First-principles data

crystal & space group & theory & result \\
\hline
CsLaMnTe₃ & No. 63 & r2SCAN+rVV10 & quadrupole coupling size (La) 21.1 MHz; highest NQR line (La) 4.52 MHz; field gradient Vzz (Mn) -2.85 ×10²¹ V/m²; field gradient's asymmetry (Mn) 0.10; quadrupole coupling size (Mn) 22.8 MHz; highest NQR line (Mn) 6.82 MHz \\
ZnPt(NH3)4(C2O4)2·4H2O & Immm & r2SCAN+rVV10 & quadrupole coupling size (Zn) 9.62 MHz; highest NQR line (Zn) 2.87 MHz; field gradient Vzz (C) 3.72 ×10²¹ V/m²; field gradient's asymmetry (C) 0.32 \\
Ca8MgPd2 & C2/m & r²SCAN & quadrupole coupling size (Pd) 36.7 MHz; highest NQR line (Pd) 10.7 MHz \\
CsK2Mo3F12 & R-3m & r2SCAN+U & quadrupole coupling size (K) 2.05 MHz; highest NQR line (K) 1.03 MHz; field gradient Vzz (Mo) -11.7 ×10²¹ V/m²; field gradient's asymmetry (Mo) 0.09; quadrupole coupling size (Mo) 6.24 MHz; highest NQR line (Mo) 1.87 MHz \\
Mn₂CoGaN & No. 12 & r²SCAN & quadrupole coupling size (Co) 69.6 MHz; highest NQR line (Co) 14.6 MHz; field gradient Vzz (Ga) -1.85 ×10²¹ V/m²; field gradient's asymmetry (Ga) 0.52; quadrupole coupling size (Ga) 7.64 MHz; highest NQR line (Ga) 3.98 MHz \\
SrIrPdIn₂ & No. 129 & r²SCAN & quadrupole coupling size (Pd) 89.8 MHz; highest NQR line (Pd) 26.9 MHz \\
MnScCl₅ & No. 15 & r2SCAN+U+rVV10 & quadrupole coupling size (Sc) 7.19 MHz; highest NQR line (Sc) 1.47 MHz \\
MnGa & No. 141 & r²SCAN & quadrupole coupling size (Ga) 28.3 MHz; highest NQR line (Ga) 14.1 MHz \\
TaGeSi & No. 153 & r²SCAN & quadrupole coupling size (Ge) 37.3 MHz; highest NQR line (Ge) 6.10 MHz; field gradient Vzz (Si) -3.21 ×10²¹ V/m²; field gradient's asymmetry (Si) 0.69 \\
Sc₂NiZn & No. 123 & r²SCAN & quadrupole coupling size (Ni) 3.84 MHz; highest NQR line (Ni) 1.92 MHz; field gradient Vzz (Zn) -1.01 ×10²¹ V/m²; field gradient's asymmetry (Zn) 0.00; quadrupole coupling size (Zn) 2.98 MHz; highest NQR line (Zn) 0.894 MHz \\
Sr7CaCoFe7O24 & R3m & r2SCAN+U & quadrupole coupling size (Co) 111 MHz; highest NQR line (Co) 23.9 MHz \\
LaRuPN & No. 129 & r²SCAN & quadrupole coupling size (Ru) 39.3 MHz; highest NQR line (Ru) 11.8 MHz; field gradient Vzz (P) 2.24 ×10²¹ V/m²; field gradient's asymmetry (P) 0.00; field gradient Vzz (N) 1.05 ×10²¹ V/m²; field gradient's asymmetry (N) 0.00 \\
Ba3LaInS6 & R-3c & r2SCAN+rVV10 & quadrupole coupling size (La) 70.3 MHz; highest NQR line (La) 15.1 MHz; field gradient Vzz (In) -1.81 ×10²¹ V/m²; field gradient's asymmetry (In) 0.00; quadrupole coupling size (In) 33.9 MHz; highest NQR line (In) 5.64 MHz \\
Bi₂ZnTiO₆ (bismuth zinc titanate) & No. 99 & r2SCAN+rVV10 & quadrupole coupling size (Ti) 6.59 MHz; highest NQR line (Ti) 1.41 MHz \\
MgBr₂·6H₂O & No. 12 & r2SCAN+rVV10 & quadrupole coupling size (Br) 34.2 MHz; highest NQR line (Br) 17.2 MHz \\
Sr₂Pd₅As₄ & No. 69 & r²SCAN & quadrupole coupling size (As) 42.1 MHz; highest NQR line (As) 23.8 MHz \\
SrZnAl & No. 64 & r²SCAN & quadrupole coupling size (Zn) 26.6 MHz; highest NQR line (Zn) 7.95 MHz; field gradient Vzz (Al) 2.59 ×10²¹ V/m²; field gradient's asymmetry (Al) 0.07; quadrupole coupling size (Al) 9.18 MHz; highest NQR line (Al) 2.75 MHz \\
Cs₂PuCl₄F₂ & No. 12 & r2SCAN+U & quadrupole coupling size (Cl) 11.3 MHz; highest NQR line (Cl) 5.75 MHz; field gradient Vzz (F) -3.32 ×10²¹ V/m²; field gradient's asymmetry (F) 0.93 \\
Mg₂TaAl₅ & No. 139 & r²SCAN & quadrupole coupling size (Ta) 1136 MHz; highest NQR line (Ta) 244 MHz \\
LiTiF₅ & No. 15 & r²SCAN & quadrupole coupling size (Ti) 49.3 MHz; highest NQR line (Ti) 10.6 MHz \\
Ca₂PdZn & No. 11 & r²SCAN & quadrupole coupling size (Zn) 16.7 MHz; highest NQR line (Zn) 4.72 MHz \\
ordered Ba₀.₅Ca₀.₅Si & No. 38 & r²SCAN & quadrupole coupling size (Ca) 1.99 MHz; highest NQR line (Ca) 0.417 MHz \\
HfNi₃Ga₂ & No. 194 & r²SCAN & quadrupole coupling size (Ga) 21.2 MHz; highest NQR line (Ga) 10.6 MHz \\
SrBiGaO₅ & No. 15 & r²SCAN & quadrupole coupling size (Bi) 74.0 MHz; highest NQR line (Bi) 11.5 MHz; field gradient Vzz (Ga) 3.18 ×10²¹ V/m²; field gradient's asymmetry (Ga) 0.37; quadrupole coupling size (Ga) 13.2 MHz; highest NQR line (Ga) 6.73 MHz \\
LaCuPBr & No. 166 & r2SCAN+rVV10 & quadrupole coupling size (Br) 6.45 MHz; highest NQR line (Br) 3.23 MHz \\
C₁₄H₁₄B₂N₂O₁₂Pt & No. 2 & r2SCAN+rVV10 & quadrupole coupling size (B) 2.92 MHz; highest NQR line (B) 1.48 MHz \\
Y₆Ge₂AsTe₃ & No. 12 & r2SCAN+rVV10 & quadrupole coupling size (As) 7.52 MHz; highest NQR line (As) 4.14 MHz \\
ScZrIn6 & P4/mmm & r²SCAN & quadrupole coupling size (Zr) 4.45 MHz; highest NQR line (Zr) 1.33 MHz \\
ScHf₃Te₈ & No. 166 & r2SCAN+rVV10 & quadrupole coupling size (Hf) 783 MHz; highest NQR line (Hf) 165 MHz \\
Ag2Zn4Ga & C2/m & r²SCAN & quadrupole coupling size (Ga) 15.5 MHz; highest NQR line (Ga) 8.89 MHz \\
SrO₂ (strontium peroxide) & No. 15 & r²SCAN & quadrupole coupling size (O) 18.5 MHz; highest NQR line (O) 5.53 MHz \\
ScTc₂Be₉ & No. 194 & r²SCAN & quadrupole coupling size (Tc) 10.4 MHz; highest NQR line (Tc) 1.74 MHz \\